First-principles data

formula	symmetry	method	result
Zr2Ta	Cm, monoclinic	DFT (r2SCAN)	E_above_hull 137 meV atom⁻¹; energy of cohesion 6.31 eV atom⁻¹; N(E_F) 1.28 per eV per atom; bare linear specific-heat coefficient γ_b 9.03 mJ/(mol K²); calculated density 9.37 g/cm³; heat of formation with spin-orbit effects included 0.134 eV atom⁻¹
TiMn4Co10Ga5	R-3m, rhombohedral	DFT (r2SCAN)	E_above_hull 0.0 meV atom⁻¹; energy of cohesion 4.23 eV atom⁻¹; N(E_F) 0.43 per eV per atom; bare linear specific-heat coefficient γ_b 20.6 mJ/(mol K²); calculated density 8.58 g/cm³
V10Si6P	P-31m, trigonal	DFT (r2SCAN)	E_above_hull 0.0 meV atom⁻¹; energy of cohesion 5.26 eV atom⁻¹; N(E_F) 0.63 per eV per atom; bare linear specific-heat coefficient γ_b 25.3 mJ/(mol K²); calculated density 5.38 g/cm³
AgZn2Al	R-3m, rhombohedral	DFT (r2SCAN)	E_above_hull 38 meV atom⁻¹; energy of cohesion 2.35 eV atom⁻¹; N(E_F) 0.26 per eV per atom; bare linear specific-heat coefficient γ_b 2.44 mJ/(mol K²); calculated density 7.12 g/cm³
Ba3Pd2In9	Immm, orthorhombic	DFT (r2SCAN)	E_above_hull 66 meV atom⁻¹; energy of cohesion 3.12 eV atom⁻¹; N(E_F) 0.42 per eV per atom; bare linear specific-heat coefficient γ_b 13.9 mJ/(mol K²); calculated density 7.13 g/cm³
MgNiPtAl	F-43m	DFT (r2SCAN)	E_above_hull 75 meV atom⁻¹; energy of cohesion 4.63 eV atom⁻¹; N(E_F) 0.47 per eV per atom; bare linear specific-heat coefficient γ_b 4.40 mJ/(mol K²); calculated density 9.21 g/cm³; heat of formation with spin-orbit effects included -0.704 eV atom⁻¹
Y3PdZn2	P4/mmm, tetragonal	DFT (r2SCAN)	E_above_hull 2 meV atom⁻¹; energy of cohesion 3.80 eV atom⁻¹; N(E_F) 0.62 per eV per atom; bare linear specific-heat coefficient γ_b 8.76 mJ/(mol K²); calculated density 6.30 g/cm³
CeMgPd5P2	P4/mmm, tetragonal	DFT (r2SCAN)	E_above_hull 0.0 meV atom⁻¹; energy of cohesion 4.55 eV atom⁻¹; N(E_F) 0.24 per eV per atom; bare linear specific-heat coefficient γ_b 5.13 mJ/(mol K²); calculated density 8.63 g/cm³